{"formula": "Hf3Si2", "sg": "P4/mbm", "case": "Nb substituting for Hf (6-fold site), 2.78% Nb", "xc": "HISS", "density of states within about 0.4 eV of the Fermi level [states/eV per atom]": 0.446}
{"formula": "Y2IrNiAl", "sg": "Imm2, No. 44", "xc": "HSE12s", "density of states within about 0.4 eV of the Fermi level [states/eV per atom]": 0.552}